{"formula": "Fd-3m C(100) on P63mc GaN(11-20)", "xc": "r²SCAN+rVV10", "minimum atom–atom distance between film and substrate [angstrom]": 1.28}
{"formula": "P21/c MoO2(10-1) on P-4m2 AlGaAs2(100) [zincblende (110)]", "xc": "r²SCAN+rVV10", "minimum atom–atom distance between film and substrate [angstrom]": 1.76, "interface dipole (ID) [eV]": -0.19}
{"formula": "Sc₂Co₂Ga", "sg": "Immm", "xc": "r2SCAN", "electronic DOS at the Fermi energy [per eV per atom]": 0.57}
{"formula": "Mo₄SnPN₂", "sg": "P6̄m2", "xc": "r²SCAN+SOC", "density of states within about 0.2 eV of the Fermi energy [states/eV per atom]": 0.394}
{"formula": "amorphous Si76H24 at 2.129 g/cm³", "xc": "r²SCAN+rVV10", "remark": "a learned potential made the glass", "mean Born charge of H [e]": -0.66, "mean Born charge of Si [e]": 0.21}
{"formula": "ScRh₄Sn₂", "sg": "R3̄m", "xc": "r2SCAN", "minimum rhodium–tin bond distance d_min [angstrom]": 2.62, "minimum scandium–rhodium bond distance d_min [angstrom]": 2.69}
{"formula": "MgRh/α-Ga₂O₃(0001)", "xc": "r²SCAN with HSE06 band edges", "remark": "this method failed its lab check", "E_c − E_F at the interface [eV]": 0.47, "E_F − E_v at the interface [eV]": 4.15}
{"formula": "Sr₃Hf₂TiO₉", "sg": "P3̄m1", "case": "hole carriers", "xc": "r²SCAN + SOC", "absolute Seebeck coefficient S(T = 600 K) at doping level N = 1e+18 cm⁻³ [uV/K]": 805, "absolute Seebeck coefficient S(T = 600 K) at doping level N = 1e+19 cm⁻³ [uV/K]": 607, "absolute Seebeck coefficient S(T = 600 K) at doping level N = 1e+20 cm⁻³ [uV/K]": 409, "absolute Seebeck coefficient S(T = 600 K) at doping level N = 1e+21 cm⁻³ [uV/K]": 214}